First-principles data

γ-SeO2 (Pmc21)
functional: HSE06 hybrid DFT
high-frequency relative permittivity: 3.78
refr. index: 1.94
n_max − n_min: 0.315
R (below Eg): 0.103
αe: 4.79 Å³ per formula unit
experiment: SeO2 (P42/mbc): refractive index = 1.76 (at 589 nm), size of the birefringence = 0.03 (at 589 nm)

Mg2InMoO6 (P1)
functional: HSE06 hybrid DFT
high-frequency relative permittivity: 4.38
refr. index: 2.09
n_max − n_min: 0.037
R (below Eg): 0.125
αe: 14.1 Å³ per formula unit

monoclinic Mg2CoNb2O8 (C2/c)
functional: HSE06 hybrid DFT
high-frequency relative permittivity: 4.14
refr. index: 2.03
n_max − n_min: 0.079
R (below Eg): 0.116
αe: 17.6 Å³ per formula unit

rhombohedral GaCr3HfSe8 (R3m)
functional: r2SCAN and PBEsol+U
high-frequency relative permittivity: 12.2
ε_ion: 3.13
refr. index: 3.49
n_max − n_min: 0.173
R (below Eg): 0.308
αe: 55.3 Å³ per formula unit